Calculated properties

| Formula | Symmetry | System | Theory | Remark | Result |
|---|---|---|---|---|---|
| orthorhombic ordered CdSb$_{0.5}$As$_{0.5}$ | Pca2$_1$ | temperature: 300 | derived from AMSET without the carriers' screening of phonons (r2SCAN's bands fitted to HSE06's, with spin-orbit coupling), and from the phonons' Boltzmann equation (r2SCAN+rVV10) | - | peak p-type ZT at 600 K with the lattice thermal conductivity scaled from 300 K 1.19 |
| (10$\bar{1}$2)-oriented trigonal BiRuSbO$_6$ surface | P$\bar{3}$1c | outermost layer 2 O, subsurface 2 O and RuSb, from the bulk band edges | r2SCAN | - | surface ionization potential (IP) 5.30 eV |
| rhombohedral YAg(SO$_4$)$_2$ | R$\bar{3}$ | - | r2SCAN | - | electron effective mass in the ab plane 0.67 m0; effective electron mass in the c direction 1.0 m0 |
| tetragonal GdAg$_2$ | I4/mmm | - | r2SCAN0 | - | E$_f$ -0.24 eV/atom |
| MgGe(BO3)2 | R-3 | - | r2SCAN shifted to the HSE06 gap | - | refractive index for 589 nm light polarised normal to the c axis 1.78; refractive index for 589 nm light polarised parallel to the c-axis 1.70 |
| orthorhombic bismuth tantalate | Pnna | evaluated at temperature T = 600 K | r2SCAN | - | κ$_L$ along a 2.5 W/mK; b-direction phonon thermal conductivity k$_{ph}$ 2.0 W/mK; κ$_L$ along c 1.8 W/mK |
| hexagonal Co$_3$Ni | P6$_3$/mmc | neutral nickel vacancy (V$_{\mathrm{Ni}}$), calculated in a cell of 24 atoms | PBEsol+DMFT | - | maximum long-time d-shell magnetic moment in the paramagnetic phase 0.989 μ_B; maximum instantaneous local moment of a d shell 1.672 μ_B |
| cubic FrKLaAgCl$_6$ | F$\bar{4}$3m | - | TM | - | volume 31.9 Å3/atom |
| tetragonal Cs$_2$USBr$_5$ | I4mm | - | r2SCAN+U | - | occupied S 3p band centre relative to the VBM -0.42 eV; n(Br 4p) per atom summed over filled states 5.3; occupied Br 4p band centre relative to the VBM -1.73 eV |
| GaHfSbO6 | P42nm | - | r2SCAN | - | position of the strongest Raman peak 790 cm^-1; % of total integrated Raman intensity in the dominant peak 19; scattering efficiency per unit path length and solid angle of the strongest Raman peak 62 ×10⁻⁹ per cm per sr; differential Raman cross section per unit volume summed over all lines 330 ×10⁻⁹ per cm per sr; average electronic permittivity ε$_{el}$ 4.16 |
| tetragonal CaMnPd$_6$ | P4/mmm | - | r2SCAN | - | n(Mn 3d) per atom summed over filled states 5.4; normalized first moment of the occupied Mn 3d projected density of states about E$_F$ -2.96 eV; n(Pd 4d) per atom summed over filled states 9.4; normalized first moment of the occupied Pd 4d projected density of states about E$_F$ -2.45 eV |
| tetragonal K$_2$CaNpF$_8$ | I$\bar{4}$m2 | - | r2SCAN+U | - | E$_f$ -3.77 eV/atom |
| monoclinic Ba$_4$Ga$_2$O$_7$ | P2$_1$/c | - | r2SCAN | - | n(O 2p) per atom summed over filled states 5.2; occupied O 2p band centre relative to the VBM -1.19 eV |
| rhombohedral Bi$_3$ScO$_6$ | R$\bar{3}$ | zirconium on the scandium site (Zr$_{\mathrm{Sc}}$), Wyckoff site 3b, x = 0, y = 0, z = 0.5, growth conditions minimizing the defect formation energy | r2SCAN with HSE06 band edges | further charges may be stable | formation energy at the VBM for charge state +1 -1.95 eV |
| BaZn12 | I4/mmm | - | r2SCAN | - | bulk modulus B 67 GPa |
| Sr2BiGaO5 | Cmc21 | - | r2SCAN | - | ΔE$_{hull}$ 105 meV/atom; E$_{coh}$ 4.80 eV/atom; density 6.46 g/cm^3; formation energy E$_f$ calculated with spin–orbit coupling (SOC) -2.210 eV/atom |
| triclinic Ag$_2$Fe$_2$ZrO$_5$ | P$\bar{1}$ | - | r2SCAN+U | - | E$_f$ -1.91 eV/atom |
| hexagonal Ba$_4$PdCuZn$_2$ | P$\bar{6}$m2 | - | r2SCAN+rVV10 | - | ΔE$_{hull}$ 7 meV/atom; E$_{coh}$ 2.87 eV/atom; density 4.83 g/cm^3 |
| CoF2 | P42/mnm | - | TPSS | - | net spin moment 1.00 μB per atom |
| tetragonal AgCuHgSiTe$_4$ | I$\bar{4}$ | - | HSE06 | - | volume 29.8 Å3/atom |
| orthorhombic ZrV$_2$C | Cmcm | - | PBEsol | - | E$_f$ -0.37 eV/atom |
| (110)-oriented orthorhombic CdBeS$_2$ surface | Pmc2$_1$ | outermost layer CdBeS, subsurface S | r2SCAN | - | energy separation of unfilled surface states below the conduction-band bottom 0.11 eV; mean tensile surface stress (τ$_{11}$ + τ$_{22}$)/2 0.3 N/m |
| cubic UNi$_4$Zn | F$\bar{4}$3m | - | r2SCAN | - | Drude plasma frequency 1.19 eV; √⟨v_F²⟩ 0.85 ×10⁵ m/s; ρ$_{0λ}$ product 37.7 ×10⁻¹⁶ Ω m² |
| γ-Ti3O5 | C2/c | - | HSE06 | - | largest unsigned sphere-projected magnetic moment among titanium sites 0.62 μ_B |